* monoclinic silver copper fluoride AgCu3F6 in C2/m: DFT-HSE06 theoretical bandgap E_g for a single spin orientation 2.39 eV
* tetragonal Ag2O4SiZn in I-4: DFT-r2SCAN average partial charge on silver by Bader partitioning 0.64 e, average partial charge on zinc by Bader partitioning 1.35 e, average partial charge on silicon by Bader partitioning 3.30 e, average partial charge on oxygen by Bader partitioning -1.48 e
* rock-salt silver chloride, ε_[111] = +1.6%, uniaxial: HSE06+BSE ground-state direct-exciton binding energy 0.497 eV [measured: unstrained AgCl (Fm-3m): exciton binding energy 30 meV]
* NiSi(BO3)2 in R-3, at 600 K: r2SCAN+U κ_L along a 12 W m⁻¹ K⁻¹, κ_L along b 12 W m⁻¹ K⁻¹, κ_ph ∥ c 8.6 W m⁻¹ K⁻¹